Ga<sub>0.4375</sub>In<sub>0.5625</sub>As/Al<sub>0.5625</sub>Ga<sub>0.4375</sub>As<sub>0.125</sub>Sb<sub>0.875</sub> heterojunction, pseudomorphic on InP(001)
functional: HSE06 + spin-orbit coupling
conduction band step from the first layer to the second layer: 0.945 eV
valence band step from the second layer to the first layer: -0.514 eV
calculated bandgap of the first layer: 0.601 eV
calculated bandgap of the second layer: 1.03 eV